When Ba₂SnIr₃O₁₂ (space group C2) is calculated with r2SCAN, the cell volume per atom is 14 Å³ per atom.